Ag2CoCl4 in I-42m was studied in r2SCAN+U+rVV10, where its me* equals 21.00 m_0.
triclinic BCAO in P-1 was studied in r2SCAN+U, where its me* equals 0.45 m_0.
CdPb2HgSTe3 in Pm was studied in DFT-LDA, where its me* equals 0.46 m_0.
Within r2SCAN+rVV10, triclinic C15H21NO2 in P-1 is found to have a me* of 9.10 m_0.
monoclinic KVO8I2 in P2_1/c was studied in r2SCAN meta-GGA, where its me* equals 4.80 m_0.
rhombohedral Np3MnRb2S8 in R3m was studied in r2SCAN+rVV10, where its me* equals 44.00 m_0.
Within DFT-LDA, monoclinic Sn3CdPb2S6 in C2/m (remark: doubtful: the gap is so narrow that the bands may be inverted) is found to have a me* of 0.15 m_0.
trigonal Zr2HfSe6 in P-31c (+2% biaxial strain in the (0001) plane, other dimensions held) was studied in r2SCAN+D3(BJ), where its me* equals 0.61 m_0.
Within GGA-PBEsol, cubic Sr6GeO8 in Fm-3m is found to have a me* of 0.38 m_0.
tetragonal NiCuTl2F6 in P4/mmm was studied in r2SCAN+U, where its me* equals 4.50 m_0.
Within GGA-PBEsol, trigonal Al3PAs2 in P3m1 is found to have a me* of 0.31 m_0.
trigonal Ga2AlAg3S6 in P31c (+1.6% uniaxial strain along [11-20]) was studied in SG4 (remark: doubtful: the result may have an error that comes from the set-up or the analysis), where its me* equals 0.37 m_0.
rhombohedral silver cyanide in R3m was studied in r2SCAN+rVV10, where its me* equals 0.64 m_0.
Within r2SCAN meta-GGA, monoclinic RaLi3P2 in C2/m is found to have a me* of 0.66 m_0.
Within r2SCAN+U, triclinic WScSr2O6 in P-1 is found to have a me* of 0.85 m_0.
Within r2SCAN+rVV10, K2TlGaBr4 in P2/m is found to have a me* of 0.48 m_0.